Computed values

crystal, space group, theory, quadrupole coupling size (Zn) [MHz], highest NQR line (Zn) [MHz]
MgZn₂Ga₆, C2/c, DFT-r2SCAN, 13.8, 3.89